At the DFT (PBEsol) level, TaNb2N3 (P4/mmm) shows a lowest optical phonon at the zone centre (negative if imaginary) of 143.8 cm⁻¹.